First-principles data

* U3Pd3Sb4 (I-43d): PBE unit-cell volume 926.0 Å³, number of atoms in the cell 40
* Ca1 Co4 (I4/mmm, tetragonal): r²SCAN unit-cell volume 148.7 Å³, number of atoms in the cell 10
* Cs2 Sb1 (Pnma, orthorhombic): r²SCAN unit-cell volume 1189 Å³, number of formula units Z 8, volume per atom 49.53 Å³
* Cs1 F6 Tl1 Zr1 (P312, trigonal): r²SCAN unit-cell volume (9 atoms) 213.8 Å³